stannite Cu2CdSiTe4 in I-42m; r²SCAN; lowest Γ-point optical vibrational wavenumber 45 cm^-1; highest zone-centre vibrational wavenumber excluding the longitudinal-optical (LO) shift 350 cm^-1